Computed values

Si6GeC5 [P31m], +4.5% shear strain between [1-100] and [0001] | DFT-PBEsol | min. optical phonon freq. at Γ (imag. as negative): 175.2 cm⁻¹
Cd/InGaAs2(001) interface | DFT-r2SCAN | specific interface energy γ_i: 0.56 J m-2
CsCl-type NiAl | DFT-r2SCAN | mass per unit volume: 6.08 g/cc | energy above the lowest-energy combination of other phases: -58 meV/atom | energy of cohesion: 4.79 eV per atom | total DOS at the Fermi energy: 0.39 per eV per atom; vs experiment: density 5.9 g/cm³ (B2)
Mn5FeCo2Ni4 [P4/mmm] | DFT-r2SCAN | bulk modulus: 164 GPa
Pd5SnTe [P4/mmm] | DFT-r2SCAN | reflectivity (450 nm): 51 % | reflectivity (550 nm): 56 % | reflectivity (633 nm): 64 % | reflectivity (650 nm): 64 %
Bi4Ti3O12 [I-43d] | a fit to the RPA's screening (on r²SCAN's bands) | inverse screening radius: 1.26 Å⁻¹
V2WMo2 [R-3m] | DFT-r2SCAN | T_c (μ* = 0.10): 0.00 K | T_c (μ* = 0.16): 0.00 K
La3Ag4Si4 [Immm] | DFT-r2SCAN | G: 46.7 GPa | Young's modulus E: 119 GPa | Poisson's ratio ν: 0.27 | mass per unit volume: 6.60 g/cc | inverse volume compressibility: 86.7 GPa | universal anisotropy index A^U: 0.13
SrNi2Si2N [I4/mmm] | DFT-r2SCAN (remark: metallic, and in good metals electrons carry most of the heat) | Pugh's ductility index (B/G): 2.18 | longitudinal sound velocity v_L: 6.41 km/s | transverse wave speed c_T: 3.42 km/s | average elastic wave velocity v_m: 3.82 km/s | Debye temperature: 467 K | κ_ph,min: 1.2 W m-1 K-1
Ba3Bi2O6 [P-1] | DFT-r2SCAN | elastic stiffness constant C45: 0.2 GPa | elastic stiffness constant C46: -0.7 GPa | elastic stiffness constant C56: 4.2 GPa
Gd4Si2O7Se3 [I41/amd] | DFT-r2SCAN | effective hole mass parallel to the ab plane: 1.2 m0 | c-axis hole mass m_h,c: 0.79 m0
SrPdBi [Pnma], Ba in dilute solid solution | r²SCAN+rVV10 (remark: it replaces Sr) | enthalpy of solution at saturation: 0.18 eV | solute misfit volume: 7.0 Å³ per solute atom